Computed values

cubic CaTiF6 (calcium hexafluorotitanate) (space group Fm-3m), +1% biaxial strain in the (001) plane; PBEsol; strain energy 1.723 meV per atom; average in-plane stress (tensile positive) 1.576 GPa
orthorhombic MgSr2Sb2 (space group Cmc2_1), -1.6% uniaxial strain along [001]; r2SCAN+SOC; strain energy 0.752 meV per atom; uniaxial stress σ (positive in tension) -0.431 GPa
cubic ordered Ga0.25Al0.75N (space group P-43m), -0.75% biaxial strain in the (001) plane; r²SCAN; strain energy 1.107 meV per atom; average in-plane stress (tensile positive) -2.271 GPa
orthorhombic Cu2Ni3Co3 (space group Pmn2_1), +0.75% shear strain between [010] and [100]; EAM (force field); strain energy 0.109 meV per atom; shear stress τ 0.414 GPa
4H-silicon carbide, +1% biaxial strain in the (10-10) plane; PBEsol; strain energy 3.031 meV per atom; average in-plane stress (tensile positive) 5.313 GPa
rhombohedral Zr5Si4 (space group R-3m), +2.25% biaxial strain in the (0001) plane, other dimensions held; r²SCAN (remark: doubtful); strain energy 14.88 meV per atom
tetragonal ordered CaHf0.5Ti0.5O3 (space group I4/m), +2.4% uniaxial strain along [100], other dimensions held; SevenNet-0 (machine-learned potential); strain energy 5.265 meV per atom; uniaxial stress σ (positive in tension) 5.646 GPa
orthorhombic NiCo2Zr2 (space group Immm), +1.6% biaxial strain in the (001) plane, other dimensions held; EAM (force field); strain energy 7.564 meV per atom; average in-plane stress (tensile positive) 4.841 GPa
2H-CuAlO2 (space group P63/mmc), +2% biaxial strain in the (11-20) plane; rigid-ion Morse (force field); strain energy 12.28 meV per atom; average in-plane stress (tensile positive) 9.510 GPa
trigonal Al2SrC2 (space group P-3m1), +1% biaxial strain in the (0001) plane, other dimensions held; LAK; strain energy 2.649 meV per atom; average in-plane stress (tensile positive) 3.046 GPa
cubic Cu4AuEr (space group F-43m), +1.2% biaxial strain in the (001) plane; CHGNet 0.3.0 (machine-learned potential); strain energy 1.353 meV per atom; average in-plane stress (tensile positive) 1.210 GPa
gray selenium, -3% biaxial strain in the (0001) plane; PET-OMAD-S+D3(BJ) (machine-learned potential) (remark: doubtful: it relaxed to a cell whose proportions differ from the given one's by over 8%); strain energy 6.962 meV per atom; average in-plane stress (tensile positive) -1.823 GPa